orthorhombic AlCa<sub>3</sub> (space group Pnma, orthorhombic) was studied in r²SCAN, where its slope of ln(magnetic moment) vs. ln(volume) equals -0.04 and its bulk modulus (K) equals 23.4 GPa.

monoclinic Ga<sub>6</sub>ZnHg<sub>2</sub>MgAs<sub>6</sub>Se<sub>4</sub> (space group Pm, monoclinic) was studied in r2SCAN+rVV10, where its hydrogenic donor ionization energy E<sub>D</sub> equals 4.9 meV, its effective Bohr radius of a hydrogenic donor equals 107.5 Å and its static relative permittivity ε<sub>r</sub> screening a point charge equals 13.7.

The Ni<sub>Mg</sub> defect in tetragonal TiMgCu<sub>2</sub>S<sub>4</sub> (space group I-42m, tetragonal) was studied in r2SCAN with HSE06 band edges, where its transition level ε(0/-1) measured from the VBM equals 1.26 eV and its transition level ε(0/-1) measured down from the CBM equals 0.69 eV.

The (001) surface of Y2WO6 (space group P212121) (ending in 2 O over O) was studied in r²SCAN, where its surface energy per unit area equals 1.1 J m⁻².

Within r2SCAN+U+rVV10, monoclinic Ti<sub>2</sub>NaBrCl<sub>8</sub> (space group C2/c, monoclinic) is found to have a lattice thermal conductivity along the a axis at room temperature from the Boltzmann transport equation with r2SCAN+U of 0.52 W/mK, a b-axis κ<sub>L</sub> at room temperature from the phonon BTE with r2SCAN+U of 0.49 W/mK, a r²SCAN+U Boltzmann transport lattice thermal conductivity κ<sub>lat</sub> along [001] at room temperature of 0.75 W/mK, a Γ<sub>4ph</sub>/Γ<sub>total</sub> of heat-carrying phonons at room temperature (r2SCAN+U, BTE) of 22.0 %, a MFP above which phonons contribute half of κ<sub>L</sub> at room temperature from the Boltzmann transport equation with r²SCAN+U of 4.6 nm and a directionally averaged isotopically pure lattice thermal conductivity κ<sub>lat</sub> at room temperature from the Boltzmann transport equation with r²SCAN+U of 0.61 W/mK.

tetragonal NbZn<sub>3</sub>Mg<sub>12</sub>Te<sub>16</sub> (space group I-42m, tetragonal) was studied in r2SCAN+rVV10 (remark: the magnetic order is undecided), where its net magnetization equals 0.1 μB/atom.

orthorhombic Cu<sub>3</sub>Er<sub>2</sub>CsSe<sub>5</sub> (space group Cmcm, orthorhombic) was studied in r2SCAN shifted to the HSE06 gap (remark: 4f levels left out), where its calculated offset of the absorption onset above the band gap equals 0.29 eV, its photon energy at which the direct absorption coefficient reaches 10 μm⁻¹ equals 2.81 eV, its coefficient of direct absorption for 589 nm light equals 0.00 per μm and its maximum theoretical PV efficiency for a 0.5-micrometer-thick absorber (direct absorption only) equals 12.9 %.

Within r2SCAN+rVV10, non-crystalline SiAlO<sub>x</sub>N<sub>y</sub> (Si:Al = 93:7, O:N = 65:35) (remark: a learned potential made the glass) is found to have an electronic dielectric constant ε<sub>el</sub> of 2.81 and a static dielectric constant of 5.62.

tetragonal Au<sub>2</sub>SrO<sub>2</sub> (space group I4<sub>1</sub>/amd, tetragonal) was studied in HSE06, where its ρ equals 9.576 g/cc, its mean nearest-neighbour (NN) spacing equals 2.113 Å, its a-axis lattice constant equals 5.905 Å, its unit-cell parameter c equals 10.22 Å and its average distance from the Au site to its 2 nearest neighbors equals 2.034 Å.

monoclinic C<sub>2</sub>Cl<sub>4</sub>S<sub>2</sub> (space group P2<sub>1</sub>/c, monoclinic) was studied in LDA, where its softest optical mode frequency at q = 0 (negative if unstable) equals 11.77 1/cm.

Within r²SCAN, tetragonal InPd<sub>14</sub>Y (space group P4/mmm, tetragonal) is found to have an electric field gradient (EFG) V<sub>zz</sub> at yttrium nuclei of -1.11 ×10²¹ V/m², an EFG asymmetry parameter η at the Y site of 0.00, an electric field gradient (EFG) V<sub>zz</sub> at indium nuclei of -0.49 ×10²¹ V/m², an EFG asymmetry parameter η at the In site of 0.00, an In NQCC (absolute value) of 9.23 MHz and a highest zero-field quadrupole resonance frequency of the In nuclei of 1.54 MHz.

monoclinic MnTi<sub>4</sub>Zr (space group C2/m, monoclinic) was studied in r²SCAN, where its elastic modulus c<sub>46</sub> equals -9.3 GPa.